antifluorite Na2Te by HSE06 → calculated bandgap energy 2.93 eV
orthorhombic Pt1 Ru2 W1 [Amm2] by TPSS → calculated bandgap energy 0.00 eV
tetragonal Ba1 Bi2 Pd2 [I4/mmm] by r2SCAN+rVV10 → calculated bandgap energy 0.00 eV
tetragonal Fe2 Ni1 Pt3 (1 1 0) surface [P4/mmm], 7.6 Å thin film by HSEsol → calculated bandgap energy 0.00 eV
RbCd5 [P6/mmm] by PBEsol → calculated bandgap energy 0.00 eV
tetragonal scheelite BiVO4, -1% biaxial strain parallel to (001) by r2SCAN+D3(BJ)-ATM → calculated bandgap energy 2.39 eV
trigonal Ac2 Cl1 H2 P1 [P-3m1] by HSE06 → calculated bandgap energy 2.23 eV
ScZrTi2As2 [I4mm] by r2SCAN → calculated bandgap energy 0.00 eV
triclinic C10H12FeN6O2PdS4 [P-1] by HSE06 → calculated bandgap energy 1.39 eV
tetragonal Cl7 Mn2 Tl3 [I4/mmm] by HSE06 → calculated bandgap energy 4.67 eV
monoclinic Ag3 Ir2 Li1 O6 [C2/m] by HSE06 → calculated bandgap energy 0.85 eV
hexagonal Bi3 Dy1 O13 Pb1 Si3 [P63] by HSE06 (remark: 4f levels left out) → calculated bandgap energy 5.03 eV